Computed values

orthorhombic Cs2Te3 (Cmc21) / r²SCAN / r2SCAN electronic dielectric constant 7.49
wurtzite GaP / the Wannier-Mott model (on r2SCAN's masses and permittivity) / a_exc (Wannier-Mott) 43.6 Å / exciton binding energy E_b (Wannier–Mott model) 0.018 eV
tetragonal Sc2BC2 (I4/mmm) / AM05 / enthalpy of formation -0.57 eV per atom
trigonal SnSi3 (P-3m1), substitutional P impurity at the Si site (next to 4 Si), on 1 of 24 sublattice sites / GGA-PBEsol / lattice constant a 4.022 Å / c-axis lattice parameter 13.24 Å / mean distance between the dopant and its 4 nearest neighbours 2.394 Å / per-atom volume change ΔV/V_0 -0.270 %
LiLaTi2O6 (I-42m) / r²SCAN (remark: doubtful) / orientationally averaged effective hole mass (harmonic average) 2.224 m0
K2MgPd2 (P21/m) / r²SCAN / net magnetic moment μ 0.00 μB/atom
gamma-VH2 / r²SCAN / calculated density 4.79 g/cc / cohesive energy 3.35 eV per atom / electronic DOS g(E_F) 0.44 per eV per atom [lab value: density 4.55 g/cm³, cohesive energy 3.42 eV per atom]
Cs3LiPb4 (P-4m2) / GGA-PBE / calculated density 5.28 g/cc / energy relative to the most stable decomposition products 36 meV atom⁻¹ / cohesive energy 2.18 eV per atom / electronic DOS g(E_F) 0.02 per eV per atom
orthorhombic SnPbSe2 (Pmn21) / HSE06 / computed direct band gap 1.34 eV
cubic Nb8Ti5Sc3 (Pm-3m) / r²SCAN / maximum magnetic moment on an individual atom 0.81 μ_B / magnetization 0.12 T / absolute spin polarisation at the Fermi level 8 % / ferromagnetic stabilization energy relative to the lowest competing magnetic order 8 meV per magnetic atom
trigonal RuTiCN (P3m1) / GGA-PBEsol / calculated density 6.498 g/cc / average nearest-neighbour interatomic distance 1.934 Å / lattice constant a 3.174 Å / c-axis lattice parameter 5.126 Å / average nearest-neighbor distance at the 6-coordinate Ru site 2.388 Å
AuTlPb (F-43m) / r2SCAN with the coupling to phonons / Sommerfeld constant γ from r2SCAN 5.46 mJ/(mol K²)
tetragonal YB2C2 (P4/mbm), substitutional Ti impurity at the Y site, on 1 of 8 sublattice sites / PET-OMAD-S (machine-learned potential) / ΔE_sub 2.23 eV
RbMnCoH5 (Imma) / r²SCAN / calculated density 3.71 g/cc / cohesive energy 2.58 eV per atom
monoclinic Mo4Li2O13 (C2) / GGA-PBE / enthalpy of formation -2.00 eV per atom
Ta3VO8 (P2/m), +2% biaxial strain in the (001) plane, other dimensions held / r²SCAN / computed band gap E_g 0.00 eV